r²SCAN+rVV10 gives C16H14 (space group C2/c) an electron density-of-states effective mass of 1.7 m0, a N_C (300 K) of 5.7e+19 cm^-3, an energy of the next conduction band above the lowest one of 0.00 eV, a hole mass of 4.6 m0, a m*_DOS,h of 11 m0 and an effective density of states in the valence band at room temperature of 9.4e+20 cm^-3.
DFT-r2SCAN gives CdLa2O2Se2 (space group P42/nmc) an electron density-of-states effective mass of 0.34 m0, a N_C (300 K) of 5.1e+18 cm^-3, an energy of the next conduction band above the lowest one of 0.13 eV, a hole mass of 1.0 m0, a m*_DOS,h of 2.5 m0 and an effective density of states in the valence band at room temperature of 1e+20 cm^-3.
DFT-r2SCAN predicts that RuZnLiNa3O6 (space group C2) has an electron density-of-states effective mass of 9.6 m0, a N_C (300 K) of 7.5e+20 cm^-3, a spacing of the two lowest conduction bands in the spin channel of the CBM of 0.84 eV, a hole mass of 3.4 m0, a m*_DOS,h of 6.8 m0 and an effective density of states in the valence band at room temperature of 4.4e+20 cm^-3.
r²SCAN+rVV10 predicts that BaAgAs (space group P-6m2) has an electron density-of-states effective mass of 0.083 m0, a N_C (300 K) of 6e+17 cm^-3, an energy of the next conduction band above the lowest one of 0.60 eV, a hole mass of 0.21 m0, a m*_DOS,h of 0.41 m0 and an effective density of states in the valence band at room temperature of 6.5e+18 cm^-3.
DFT-r2SCAN predicts that ZrPbO3 (space group P21/c) has an electron density-of-states effective mass of 2.3 m0, a N_C (300 K) of 8.7e+19 cm^-3, an energy of the next conduction band above the lowest one of 0.14 eV, a hole mass of 3.1 m0, a m*_DOS,h of 7.6 m0 and an effective density of states in the valence band at room temperature of 5.3e+20 cm^-3.
DFT-r2SCAN gives Cs2Ru(NO)Cl5·2H2O (space group P21/c) an electron density-of-states effective mass of 19 m0, a N_C (300 K) of 2e+21 cm^-3, an energy of the next conduction band above the lowest one of 0.00 eV, a hole mass of 36 m0, a m*_DOS,h of 17 m0 and an effective density of states in the valence band at room temperature of 1.8e+21 cm^-3.
r²SCAN+rVV10 predicts that RuXeF7 (space group P21/c) has an electron density-of-states effective mass of 25 m0, a N_C (300 K) of 3.1e+21 cm^-3, a spacing of the two lowest conduction bands in the spin channel of the CBM of 0.00 eV, a m*_DOS,h of 33 m0, an effective density of states in the valence band at room temperature of 4.8e+21 cm^-3 and an energy separation to the next valence band of the same spin of 0.00 eV.
r²SCAN+rVV10 predicts that ZrNaCs2I6 (space group C2/m) has an electron density-of-states effective mass of 3.7 m0, a N_C (300 K) of 1.8e+20 cm^-3, a spacing of the two lowest conduction bands in the spin channel of the CBM of 0.02 eV, a hole mass of 2.9 m0, a m*_DOS,h of 2.7 m0 and an effective density of states in the valence band at room temperature of 1.1e+20 cm^-3.
DFT-r2SCAN predicts that Mg2Ag3P5O16 (space group P2/c) has an electron density-of-states effective mass of 0.58 m0, a N_C (300 K) of 1.1e+19 cm^-3, an energy of the next conduction band above the lowest one of 0.24 eV, a hole mass of 11 m0, a m*_DOS,h of 14 m0 and an effective density of states in the valence band at room temperature of 1.4e+21 cm^-3.
DFT-r2SCAN gives Ba3TeO6 (space group Fm-3m) an electron density-of-states effective mass of 0.41 m0, a N_C (300 K) of 6.6e+18 cm^-3, an energy of the next conduction band above the lowest one of 0.24 eV, a hole mass of 3.3 m0, a m*_DOS,h of 10 m0 and an effective density of states in the valence band at room temperature of 8.4e+20 cm^-3.
r²SCAN+U gives UNdBa2O6 (space group C2/m) an electron density-of-states effective mass of 3.3 m0, a N_C (300 K) of 1.5e+20 cm^-3, a spacing of the two lowest conduction bands in the spin channel of the CBM of 0.07 eV, a m*_DOS,h of 35 m0, an effective density of states in the valence band at room temperature of 5.2e+21 cm^-3 and an energy separation to the next valence band of the same spin of 1.31 eV.
DFT-r2SCAN predicts that Zr4MgO9 (space group C2/m) has an electron density-of-states effective mass of 2.8 m0, a N_C (300 K) of 1.2e+20 cm^-3, an energy of the next conduction band above the lowest one of 0.36 eV, a hole mass of 10 m0, a m*_DOS,h of 5.5 m0 and an effective density of states in the valence band at room temperature of 3.3e+20 cm^-3.
DFT-r2SCAN predicts that Pb7Br2F12 (space group P-6) has an electron density-of-states effective mass of 2.9 m0, a N_C (300 K) of 1.2e+20 cm^-3, an energy of the next conduction band above the lowest one of 0.03 eV, a hole mass of 6.2 m0, a m*_DOS,h of 6.7 m0 and an effective density of states in the valence band at room temperature of 4.4e+20 cm^-3.
DFT-r2SCAN predicts that PbNbVO6 (space group P3) has an electron density-of-states effective mass of 8.7 m0, a N_C (300 K) of 6.4e+20 cm^-3, an energy of the next conduction band above the lowest one of 0.05 eV, a hole mass of 1.1 m0, a m*_DOS,h of 1.1 m0 and an effective density of states in the valence band at room temperature of 2.9e+19 cm^-3.
r²SCAN+rVV10 gives C20H34N4O8 (space group P-1) an electron density-of-states effective mass of 7.2 m0, a N_C (300 K) of 4.8e+20 cm^-3, an energy of the next conduction band above the lowest one of 0.99 eV, a m*_DOS,h of 20 m0, an effective density of states in the valence band at room temperature of 2.3e+21 cm^-3 and an energy separation ΔE to the next valence band of 0.00 eV.
DFT-r2SCAN predicts that lautarite CaI2O6 (space group P21/c) has an electron density-of-states effective mass of 4.7 m0, a N_C (300 K) of 2.5e+20 cm^-3, an energy of the next conduction band above the lowest one of 0.00 eV, a hole mass of 3.3 m0, a m*_DOS,h of 3.4 m0 and an effective density of states in the valence band at room temperature of 1.6e+20 cm^-3.
DFT-r2SCAN predicts that MgS (space group R3m) has an electron density-of-states effective mass of 0.28 m0, a N_C (300 K) of 3.7e+18 cm^-3, an energy of the next conduction band above the lowest one of 0.56 eV, a hole mass of 2.4 m0, a m*_DOS,h of 3.5 m0 and an effective density of states in the valence band at room temperature of 1.6e+20 cm^-3.
r²SCAN+U gives BaMnS2O8 (space group P321) an electron density-of-states effective mass of 1.2 m0, a N_C (300 K) of 3.4e+19 cm^-3, a spacing of the two lowest conduction bands in the spin channel of the CBM of 0.28 eV, an absolute energy difference between the majority- and minority-spin conduction band edges of 0.02 eV, a hole mass of 13 m0 and a m*_DOS,h of 17 m0.
DFT-r2SCAN predicts that NbYO4 (space group C2/m) has an electron density-of-states effective mass of 1.4 m0, a N_C (300 K) of 4.3e+19 cm^-3, an energy of the next conduction band above the lowest one of 0.39 eV, a hole mass of 11 m0, a m*_DOS,h of 21 m0 and an effective density of states in the valence band at room temperature of 2.4e+21 cm^-3.
r²SCAN+rVV10 predicts that C10H10S8 (space group P-1) has an electron density-of-states effective mass of 6.5 m0, a N_C (300 K) of 4.1e+20 cm^-3, an energy of the next conduction band above the lowest one of 0.00 eV, a hole mass of 7.1 m0, a m*_DOS,h of 7.7 m0 and an effective density of states in the valence band at room temperature of 5.3e+20 cm^-3.
DFT-r2SCAN predicts that Sr2PN3 (space group Cmce) has an electron density-of-states effective mass of 0.59 m0, a N_C (300 K) of 1.1e+19 cm^-3, an energy of the next conduction band above the lowest one of 0.14 eV, a hole mass of 1.2 m0, a m*_DOS,h of 1.4 m0 and an effective density of states in the valence band at room temperature of 3.9e+19 cm^-3.
DFT-r2SCAN predicts that NdB3F12 (space group P63/m) has an electron density-of-states effective mass of 6.3 m0, a N_C (300 K) of 3.9e+20 cm^-3, an energy of the next conduction band above the lowest one of 0.00 eV and an energy separation ΔE to the next valence band of 0.00 eV.
r²SCAN+rVV10 gives HfMnNa2Te4 (space group P2/m) an electron density-of-states effective mass of 1.4 m0, a N_C (300 K) of 4e+19 cm^-3, a spacing of the two lowest conduction bands in the spin channel of the CBM of 0.38 eV, a hole mass of 0.64 m0, a m*_DOS,h of 1.3 m0 and an effective density of states in the valence band at room temperature of 3.6e+19 cm^-3.
DFT-r2SCAN gives HgCuRbF6 (space group Imma) an electron density-of-states effective mass of 7.5 m0, a N_C (300 K) of 5.1e+20 cm^-3, a spacing of the two lowest conduction bands in the spin channel of the CBM of 0.50 eV, a hole mass of 3.1 m0, a m*_DOS,h of 4.7 m0 and an effective density of states in the valence band at room temperature of 2.5e+20 cm^-3.